We ran r2SCAN meta-GGA on monoclinic molybdic oxide [Pc] and found that its hydrostatic piezoelectric charge coefficient is 14.7 pC/N, its maximum shear piezoelectric coefficient is 378.0 pC/N and its highest piezoelectric coupling k² for thickness-shear vibration is 83.9 %.

When monoclinic CaSrIBr3 [P2_1] is calculated with r2SCAN+rVV10, the hydrostatic piezoelectric charge coefficient is 16.1 pC/N, the minimum principal piezoelectric strain coefficient for a field along the polar axis is -4.4 pC/N, the maximum shear piezoelectric coefficient is 15.2 pC/N and the highest piezoelectric coupling k² for thickness-shear vibration is 3.1 %.